DFT results

compound	symmetry	method	min. optical phonon freq. at Γ (imag. as negative) [cm-1]
TlZnInCl<sub>6</sub>	P312	HSE06 hybrid DFT	34.92